DFT results

Formula; Space group; Functional; Result
Na2WBr6; #148; r²SCAN+rVV10; "cell volume V (hexagonal axes) 770.3 Å³; number of atoms in the cell 27"
Pt3SSe5; #156; optB88-vdW; "unit cell volume (9 atoms) 188.3 Å³; volume per atom 20.92 Å³"
Cu2TeS3; #9; GGA-PBE; "volume of the conventional unit cell 496.8 Å³; number of formula units Z 4"
yellow-phase rubidium lead triiodide; -; r²SCAN+rVV10; unit-cell volume (Z = 4) 846.8 Å³
Fe5CoNi; Cm; PET-OMat-S (machine-learned potential); cell volume V (14 atoms) 161.7 Å³
germania; #119; GGA-PBE; "unit cell volume (24 atoms) 426.4 Å³; volume per atom 17.77 Å³"
Cu2Ge; #129; PET-OMAD-S (machine-learned potential); unit cell volume (Z = 2) 80.09 Å³
mercuric sulfide; #186; Stillinger-Weber (force field); "volume of the conventional unit cell 301.5 Å³; number of formula units Z 6"
2H-molybdenum ditelluride; #194; r²SCAN+rVV10; "volume of the conventional unit cell 154.8 Å³; number of atoms in the cell 6; volume per atom 25.80 Å³"
Cu3AuB4Se8; #81; r²SCAN; "conventional cell volume (Z = 1) 279.4 Å³; volume per atom 17.46 Å³"
SrOs2O6; #162; r²SCAN; "cell volume (Z = 1) 126.2 Å³; volume per atom 14.02 Å³"
Zr2NiIn; P4/mmm; mBEEF; "unit-cell volume 75.21 Å³; number of formula units Z 1; volume per atom 18.80 Å³"
Sn2Pt2S6TeSe; #8; rVV10; "unit cell volume 551.6 Å³; number of formula units Z 2"
KLiI2; #63; PET-MAD-S 1.6 (machine-learned potential); "volume of the unit cell 598.1 Å³; number of formula units Z 4; volume per atom 37.38 Å³"
CuAlI4; #82; r²SCAN+rVV10; unit-cell volume (12 atoms) 424.2 Å³
HfRu2IrO8; #47; GGA-PBE; "volume of the conventional unit cell (Z = 1) 135.8 Å³; volume per atom 11.32 Å³"